First-principles data

Within hybrid DFT (HSE06), LiCaZnAlO4 (I-4, tetragonal) is found to have a theoretical direct gap E_g^dir of 5.20 eV, a mass per unit volume of 3.69 g/cm^3 and an energy above the lowest-energy combination of other phases of 48 meV atom⁻¹.
InGaTeO6 (P321, trigonal) was studied in hybrid DFT (HSE06), where its theoretical direct gap E_g^dir equals 3.63 eV.
CsNaPaBr6 (P-31c, trigonal) was studied in hybrid DFT (HSE06), where its theoretical direct gap E_g^dir equals 3.39 eV.
Within hybrid DFT (HSE06), CaCo4O8 (C2/m, monoclinic) is found to have a theoretical direct gap E_g^dir of 1.82 eV.
Within hybrid DFT (HSE06), NaBaZrF7 (Pnma, orthorhombic) is found to have a theoretical direct gap E_g^dir of 8.61 eV and a theoretical band gap including spin-orbit coupling of 8.55 eV.
Cr2Ta2O11 (R-3m, rhombohedral) was studied in hybrid DFT (HSE06), where its theoretical direct gap E_g^dir equals 3.15 eV and its theoretical band gap including spin-orbit coupling equals 3.08 eV.
Within hybrid DFT (HSE06), Rb3Pu(PO4)2 (C2/m, monoclinic) is found to have a theoretical direct gap E_g^dir of 3.86 eV.
TbB3O6 (C2/c) was studied in hybrid DFT (HSE06) (remark: 4f levels left out), where its theoretical direct gap E_g^dir equals 7.69 eV.
KInUCl6 (P-31c, trigonal) was studied in hybrid DFT (HSE06), where its theoretical direct gap E_g^dir equals 2.94 eV.
Within hybrid DFT (HSE06), K2FePuO6 (Fm-3m, cubic) is found to have a theoretical direct gap E_g^dir of 2.55 eV.
Within hybrid DFT (HSE06), rubidium aluminum tungstate (P-3m1, trigonal) is found to have a theoretical direct gap E_g^dir of 6.31 eV, a theoretical band gap including spin-orbit coupling of 6.28 eV and a theoretical minimum vertical band gap in the presence of SOC of 6.28 eV.
Within hybrid DFT (HSE06), cubic Na3SbSe4 (I-43m) is found to have a theoretical direct gap E_g^dir of 1.93 eV.
Within B3LYP, SiS2-type beryllium chloride (remark: it relaxed far from the starting structure) is found to have a theoretical direct gap E_g^dir of 7.94 eV.
SnSbSe2Cl (Pnma, orthorhombic) was studied in hybrid DFT (HSE06), where its theoretical direct gap E_g^dir equals 1.56 eV and its theoretical band gap including spin-orbit coupling equals 1.46 eV.
phospham (I2_12_12_1, orthorhombic) was studied in hybrid DFT (HSE06), where its theoretical direct gap E_g^dir equals 6.40 eV, its mass per unit volume equals 2.51 g/cm^3 and its energy above the lowest-energy combination of other phases equals -38 meV atom⁻¹.
Within HSEsol, In2V2O7 (Cm) is found to have a theoretical direct gap E_g^dir of 2.40 eV, a mass per unit volume of 5.17 g/cm^3 and an energy above the lowest-energy combination of other phases of 26 meV atom⁻¹.